First-principles data

[r²SCAN with HSE06 band edges] orthorhombic Ca1 O8 Te1 Zr2 (space group Cmmm, No. 65), Sb_Te defect, growth conditions most conducive to defect formation (remark: further charges may be stable): formation energy with Fermi level in mid gap = 0.69 eV
[r²SCAN with HSE06's shift] 69.3SnO₂–26.1Al₂O₃–4.6In₂O₃ glass (mol%) (remark: a learned potential made the glass): refractive index at 633 nm = 1.939
[r²SCAN+rVV10] orthorhombic Mg1 Te2 Zn1 (space group Pmn2₁, No. 31): hole mass (along a) = 0.58 m_e, hole mass (along c) = 1.3 m_e, hole mass (along b) = 1.3 m_e
[r²SCAN+D3(BJ)] rhombohedral C4 O1 Ti5 (space group R3̄m, No. 166): formation energy = -1.45 eV/atom
[r²SCAN+U+rVV10] Na6MnBr6Cl2 (space group Fm-3m): energy above hull = 9 meV/atom, density = 3.22 g/cm³
[r²SCAN] monoclinic C3 Ga1 N1 Si3 (space group Pm, No. 6): elastic constant (C46) = -1.0 GPa
[r²SCAN] cubic Mo1 W1 (111) surface (space group Fd3̄m, No. 227), outermost layer Mo, subsurface W: work function = 4.11 eV
[HSEsol] trigonal Bi2 Mn1 O9 Pb3 (space group P3̄m1, No. 164): density of states within about 0.4 eV of the Fermi level = 0.069 states/eV per atom, spin polarisation near the Fermi level = 11.04 %, largest spin moment on one atom = 3.019 μB